First-principles data

At the DFT-HSE06 level, trigonal MoNbSe6Ti [P3m1] (remark: doubtful: it includes the strain energy of another functional's geometry) shows a formation energy per atom of -0.9 eV per atom. According to r2SCAN+rVV10, triclinic C26H32Cl2MnN4O2 [P-1] has a formation energy per atom of -0.2 eV per atom. According to DFT-r2SCAN, orthorhombic Ag2LaMg5 [Immm] has a computed band gap of 0.0 eV. According to r2SCAN with HSE06 band edges, Al at the Si position (AlSi) in monoclinic BaKO7Si2Y [P2_1/c] (4e site (0.33, 0.73, 0.38)) has a zero-phonon transition energy for electron capture by the q = 0 defect of 5.34 eV, a Franck–Condon shift for electron capture at charge 0 of 0.88 eV, an average phonon energy for electron capture in charge state 0 of 56 meV, a lower bound to the Huang-Rhys S factor for electron capture at a centre in charge state 0 of 15.7, a classical NMP barrier (e⁻ capture, initial charge state 0) of 5.64 eV and a vertical emission energy for radiative electron capture by the 0 state of 4.46 eV. According to DFT-r2SCAN, the (112) surface of NaReO4 [I41/a] has a γ_surf of 0.2 J m⁻². At the r2SCAN+rVV10 level, triclinic C6H11Cl5OZr [P-1] shows an E_hull of 69 meV per atom, a cohesion energy of 4.33 eV per atom and a density of 1.92 g/cm3. According to a dielectric-dependent hybrid with spin–orbit coupling, the PbHfO3/KTaxNb1−xO3 (x = 0.25) heterojunction on PbHfO3(001) has an Ev(PbHfO3) - Ev(KTa0.25Nb0.75O3) of 0.425 eV, a computed bandgap of PbHfO3 of 3.484 eV and a computed bandgap of KTa0.25Nb0.75O3 of 2.790 eV. At the r2SCAN with spin–orbit coupling level, Sr5Bi2O2 [P4/mmm] (remark: The undoped crystal's own electrons and holes change the coefficient by 10 μV/K or more up to 10¹⁸ per cm³ at 600 K and up to 10¹⁹ at 900 K, and the second set's often at heavier doping and lower temperature too. Those values hang on the gap, and on giving electrons and holes the same relaxation time. r2SCAN usually makes a gap too narrow. HSE06 gives these bands a gap of 0.63 eV) shows an intrinsic thermopower at room temperature of 28 μV K⁻¹, an intrinsic thermopower at 600 K of -3 μV K⁻¹ and an intrinsic thermopower at 900 K of -13 μV K⁻¹. At the r2SCAN+rVV10 level, triclinic C26H32N4NiO4P2S4 [P-1] shows a net magnetization of 0.0 Bohr magnetons per atom. At the r2SCAN+rVV10 level, orthorhombic AuCeKS3 [Cmcm] shows a net magnetization of 0.0 Bohr magnetons per atom. At the DFT-r2SCAN level, tetragonal CrNb4Si3 (101) [I4/mcm] shows a γ_surf of 2.3 J m⁻². According to DFT-r2SCAN, recoil-free γ-ray resonance absorption by iridium-193 in tetragonal B2Ir5Mg2Rh [P4/mbm] has a mean IS (vs. metallic Ir) of -0.14 mm/s. According to DFT-r2SCAN, orthorhombic LaMgY [Cmcm] has a near-Fermi-level density of states (DOS, window half-width ≈ 0.2 eV) of 0.990 states/eV per atom, a ħω_p (directional average) of 2.781 eV and a direction-averaged resistivity scaling figure of merit (ρ0λ) of 20.21 10⁻¹⁶ Ω m². According to DFT-HSE06, rhombohedral BiCaISr [R-3m] has a computed smallest direct gap of 2.54 eV, a bandgap calculated with spin–orbit coupling (SOC) of 1.95 eV and a computed spin-orbit-corrected direct band-gap energy of 2.06 eV. At the DFT-r2SCAN level, hexagonal MgPd2Sb [P6_3/mmc] shows a R(450 nm) of 43 %, a R(550 nm) of 50 %, a R(633 nm) of 50 % and a R(650 nm) of 49 %. According to DFT-r2SCAN, monoclinic Ni6Rh2V [C2/m] has an average Bader charge of V of 1.21 e, an average Bader charge of Ni of -0.03 e and an average Bader charge of Rh of -0.52 e. At the r2SCAN+rVV10 level, AuSn3Te4 [R3m] shows a number of electrons in occupied 5d states per Au atom of 9.7, an Au 5d-band center vs. EF (occupied states) of -4.02 eV, a number of electrons in occupied 5s states per Sn atom of 1.8, a Sn 5s-band center vs. EF (occupied states) of -6.27 eV, a number of electrons in occupied 5p states per Sn atom of 2.0 and a number of electrons in occupied 5s states per Te atom of 1.8. At the r2SCAN+U level, monoclinic O11SrV6 [P2_1/m] shows a ∂Eg/∂p of -14.0 meV/GPa, a computed dE_g/d ln V of 2.72 eV, a computed dE_g^dir/d ln V of 2.72 eV, a slope of ln(magnetic moment) vs. ln(volume) of 0.27 and a B of 194 GPa. At the DFT-r2SCAN level, rhombohedral Ga2Ir7Sr3 [R-3m] shows an interband part of Im ε(ω) at a photon energy of 0.5 eV of 80, an interband part of Im ε(ω) at a photon energy of 0.75 eV of 69, an interband part of Im ε(ω) at a photon energy of 1 eV of 57, an interband part of Im ε(ω) at a photon energy of 1.25 eV of 47, an interband part of Im ε(ω) at a photon energy of 1.5 eV of 40 and an interband part of Im ε(ω) at a photon energy of 2 eV of 23. At the DFT-r2SCAN level, Ca2Pd6As [C2/m] shows a calcium 3d density of states at the Fermi energy per eV per calcium atom of 0.19, a palladium 4d density of states at the Fermi energy per eV per palladium atom of 0.28, an arsenic 4s density of states at the Fermi energy per eV per arsenic atom of 0.076 and an arsenic 4p density of states at the Fermi energy per eV per arsenic atom of 0.65. At the DFT-r2SCAN level, A15 GeV3 [Pm-3n] shows a R(450 nm) of 59 %, a R(550 nm) of 59 %, a R(633 nm) of 60 % and a R(650 nm) of 60 %. At the r2SCAN+rVV10 with HSE06 band edges level, As on Ge's site in Sc2GeTe4 [C2/m] (remark: further charges may be stable) shows a ZPL for capture of a valence-band hole (initial charge state -1) of 0.48 eV, a dFC (hole capture, initial charge state -1) of 0.20 eV, a mean energy of the phonons coupled to hole capture by a centre of charge -1 of 25 meV, a lower bound on the Huang–Rhys factor S for hole capture in charge state -1 of 7.9, a classical energy barrier for hole capture by multiphonon emission at charge -1 of 0.10 eV and a peak emission energy Eem for hole capture at charge -1 (if radiative) of 0.29 eV. According to Boltzmann equation in the hybrid HSE06, LiNbO3-type O3SnZn has a HSE06 BTE fraction of phonon thermal conductivity arising from intermode tunneling at room temperature of 5.49 %, a highest-to-lowest directional ratio of lattice thermal conductivity κl at room temperature obtained by solving the BTE with HSE06 of 1.16, a smallest principal value of the HSE06 BTE lattice thermal conductivity tensor at room temperature of 7.34 W/(m·K), an average fractional linewidth Γ/ω at room temperature from the HSE06 phonon BTE of 2.43 % and an average lattice thermal conductivity at room temperature (HSE06) of 7.7 W/(m·K). According to DFT-r2SCAN, SrPdH6 [R-3m] (on the lattice of SrNiH6) has a computed min. direct gap of 2.610 eV. According to DFT-r2SCAN, tetragonal Au3RbTl4 [P4/mmm] has a mean atomic volume of 28 Å3/atom. According to r2SCAN+rVV10, monoclinic Cl8KReTl2 [P2/m] has a formation energy per atom of -1.2 eV per atom. According to r2SCAN+rVV10, a P6_3/mmc CrSb(10-10)/Cmm2 V2MoO8(010) junction (remark: this method failed a lab check: work of separation) has a work of separation (WoS) of 0.787 J m⁻². At the DFT-HSE06 level, tetragonal Mn3O8Ta2 [I4_1/a] shows a formation energy per atom of -2.5 eV per atom. According to DFT-r2SCAN, hexagonal C2GeZr3 [P6_3/mmc] has an average Bader charge of Zr of 1.80 e, an average Bader charge of Ge of -1.17 e and an average Bader charge of C of -2.11 e. At the DFT-HSE06 level, Ca3LaTi4O12 [Pm] shows a computed band gap of 0.0 eV. According to DFT-r2SCAN, tetragonal AuCaGa6 [P4/mmm] has a modulus of rigidity of 12.7 GPa, a modulus of elasticity of 35.8 GPa, a Poisson's ratio (μ) of 0.41, a density of 6.98 g/cm3, a B of 66.3 GPa and a universal anisotropy of 1.1. At the DFT-r2SCAN level, tetragonal HfPd9Ta2 [I4/mmm] shows an unscreened free-electron (Drude) plasma energy of 4.22 eV, a minimum unscreened plasma energy over polarizations of 3.18 eV, a ħω of the lowest plasmon of 9.93 eV, a total solar absorptance of an opaque surface of 48 %, a luminous transmittance of a 10 nm thick film of 17 % and a width of the hyperbolic region of 0.00 eV.